Within r2SCAN+rVV10, Br4GaTlZn (space group #11) is found to have a Tl 6s orbital occupancy per atom of 2.0, a VBM-referenced center of mass of the occupied Tl 6s partial DOS of -3.71 eV, a Tl 6p orbital occupancy per atom of 0.8, a Zn 3d orbital occupancy per atom of 10, a VBM-referenced center of mass of the occupied Zn 3d partial DOS of -6.08 eV and a Ga 4s orbital occupancy per atom of 2.0.
Within r2SCANh, AsPZn (space group #33) is found to have an enthalpy of formation of -0.27 eV per atom.
C14H14IMnO6 (space group #4) was studied in r2SCAN+rVV10, where its nearest-neighbour H–C distance equals 1.08 Å, its nearest-neighbour C–O distance equals 1.15 Å, its closest C–C contact distance equals 1.41 Å, its nearest-neighbour Mn–C distance equals 1.77 Å and its nearest-neighbour C–I distance equals 2.08 Å.
The (011) surface of V(PO4)F (space group P-1) (ending in O over F and PO) was studied in r2SCAN+U, where its surface energy γ equals 0.63 J m⁻².
Within r2SCAN, H4K2Pd (space group #139) is found to have a frequency of the highest polar LO mode of 1606 1/cm.
Within r2SCAN, RuY (space group #221) is found to have a shear modulus μ of 50.3 GPa, an elastic modulus of 132 GPa, a Poisson ratio of 0.31, a ρ of 8.09 g/cm³, a bulk modulus −V(∂P/∂V) of 119 GPa and a universal anisotropy index A^U of 0.53.
Electrons in HgCdTe2 (space group I-42d) was studied in r2SCAN + spin-orbit coupling (remark: The undoped crystal's own electrons and holes change the coefficient by 10 μV/K or more up to 10¹⁸ per cm³ at 600 K and up to 10¹⁸ at 900 K, and the second set's often at heavier doping and lower temperature too. Those values hang on the gap, and on giving electrons and holes the same relaxation time. r2SCAN usually makes a gap too narrow. HSE06 gives these bands a gap of 0.48 eV), where its maximum PF/τ at 300 K with a Seebeck coefficient of at least 100 μV/K in magnitude equals 0.47 ×10¹⁰ W/(m K² s), its maximum PF/τ at 600 K with a Seebeck coefficient of at least 100 μV/K in magnitude equals 1.7 ×10¹⁰ W/(m K² s) and its maximum PF/τ at 900 K with a Seebeck coefficient of at least 100 μV/K in magnitude equals 3.4 ×10¹⁰ W/(m K² s).
KNa2YBr6 (space group R3) was studied in r2SCAN+rVV10, where its enthalpy of formation equals -1.96 eV per atom.
Within PET-OMat-S (machine-learned potential), ordered YHf0.75Zr0.25Pb (space group #12) is found to have a wavenumber of the lowest-lying optical phonon at the Brillouin zone centre (negative if imaginary) of 41.03 1/cm.
Within r2SCAN+U shifted to the HSE06 gap, FO3V2 (space group #5) is found to have a computed absorption onset relative to the band gap of 0.00 eV, a direct optical absorption onset E_onset at 10 μm⁻¹ of 2.20 eV, an α at 589 nm (direct transitions only) of 3.3 per μm and a photovoltaic efficiency limit of a 0.5 μm film from direct optical transitions of 21.2 %.
MnNiSb6 (space group #12) was studied in r2SCAN, where its enthalpy of formation equals -0.10 eV per atom.
Within rev-vdW-DF2, Ag2I3Br (space group P-1) is found to have a volume per atom of 31.2 Å^3/atom.